{"compound": "W2C(111)/Os(0001) interface", "method": "r2SCAN+rVV10", "reversible work per unit area to separate the interface into two free surfaces [J/m2]": 4.29, "work of adhesion (limited to the metal's work of cohesion) [J/m2]": 4.29, "equilibrium wetting angle θ_eq [°]": 80, "interfacial distance [angstrom]": 1.82}
{"compound": "film of Ti9Se2(010) [Pbam] on SrN2O6(100) [Pa-3]", "method": "r2SCAN+rVV10", "remark": "this method failed a lab check: work of separation", "work per unit area to separate the interface into two free surfaces [J/m2]": 3.81}
{"compound": "film of Ag2F(01-11) [P-3m1] on RbNdS2(10-14) [R-3m]", "method": "r2SCAN+rVV10", "remark": "this method failed a lab check: work of separation", "work per unit area to separate the interface into two free surfaces [J/m2]": 0.94}
{"compound": "film of Ti2N(110) [P42/mnm] on AlN(11-20) [P63mc]", "method": "r2SCAN+rVV10", "remark": "this method failed a lab check: work of separation", "work per unit area to separate the interface into two free surfaces [J/m2]": 2.70}